Computed values

| Compound | Symmetry | System | Functional | Remark | Result |
|---|---|---|---|---|---|
| C₆H₈O₂ | C2/m | - | HSE06 | - | calculated bandgap energy 6.88 eV |
| KNaBe₂F₆ | C2/c | - | r2SCAN | - | modulus of the sodium nuclear quadrupole coupling e²Qq/h 2.79 MHz; Na NQR frequency ν_NQR (highest line) 1.40 MHz; V_zz(Be) -0.43 ×10²¹ V/m²; quadrupole asymmetry parameter for beryllium 0.57; modulus of the beryllium nuclear quadrupole coupling e²Qq/h 0.544 MHz; Be NQR frequency ν_NQR (highest line) 0.287 MHz |
| Ac₃BiSn₄O₁₄ | R-3m | - | r2SCAN | - | formation energy from the elements -2.48 eV per atom |
| Sr₃W₂O₉ | C2/c | substitutional F on the O site, site 8f at 0.12 0.48 0.91, in the growth that favours it most | r2SCAN with HSE06 band edges | further charges may be stable | ΔH_f (E_F = E_VBM + E_g/2) -0.57 eV |
| TiPt₂ | I4/mmm | - | HSE06 | - | electronic density of states near the Fermi level (within about 0.2 eV) 0.388 states/eV per atom; mean Fermi speed 4.027 10⁵ m/s |
| LaPd₃Pt₂ | P6/mmm | - | r2SCAN | - | bulk modulus B 158 GPa |
| P63/mmc Zn(0001) on P21/m V2O5(001) | - | - | r2SCAN+rVV10 | this method failed a lab check: work of separation | work of separation (WoS) 0.96 J/m2 |
| MgZrIrPt | F-43m | - | r2SCAN | - | Im ε_inter at ħω = 0.5 eV 113; Im ε_inter at ħω = 0.75 eV 61; Im ε_inter at ħω = 1 eV 21; Im ε_inter at ħω = 1.25 eV 13; Im ε_inter at ħω = 1.5 eV 10; Im ε_inter at ħω = 2 eV 7.6 |